Computed values

## Ca2Pt6Si (#12)
PET-OMat-S (machine-learned potential) results
lowest optical phonon at the zone centre (negative if imaginary): 56.83 cm⁻¹

## diamond (carbon), platinum on a lattice site
DD-RSH-CAM results
transition level above valence band (-1/-2): 5.23 eV
transition level below conduction band (-1/-2): 0.34 eV